{"formula": "Cu2ZnGeTeS3", "sg": "Cm, monoclinic", "case": "T = 300 K", "xc": "r2SCAN", "50% thermal conductivity accumulation frequency [cm^-1]": 36, "90% thermal conductivity accumulation frequency [cm^-1]": 62}
{"formula": "SrCuTeO6", "sg": "P312, trigonal", "xc": "r2SCAN", "electron effective mass for density of states calculations [m_e]": 10, "conduction-band effective DOS at 300 K [per cm³]": 8e+20, "gap to the next-higher conduction band in the same spin channel [eV]": 0.33, "mh* [m_e]": 11, "hole DOS mass mdh [m_e]": 7.5, "hole effective density of states (Nv) at 300 K [per cm³]": 5.2e+20}
{"formula": "CsDyZnSe3", "sg": "Cmcm, orthorhombic", "xc": "r2SCAN+rVV10", "average Bader volume per Cs atom [Å3]": 37.3, "average Bader volume per Dy atom [Å3]": 16.1, "average Bader volume per Zn atom [Å3]": 14.2, "average Bader volume per Se atom [Å3]": 36.4}
{"formula": "K2AgNbS4", "sg": "Fddd, orthorhombic", "xc": "r2SCAN+rVV10 shifted to the HSE06 gap", "RI (long-wavelength limit)": 2.21, "electronic part of the relative permittivity (εel)": 4.87, "real part of the complex refractive index at 589 nm": 2.35, "long-wavelength refractive-index anisotropy": 0.124, "optical birefringence at 589 nm": 0.146, "Vd": 10}